Calculated properties

formula	symmetry	case	functional	ΔH relative to Pnma [meV per atom]
CS2	P42/mnm	at 1.5 GPa	r²SCAN+D3(BJ)	18.63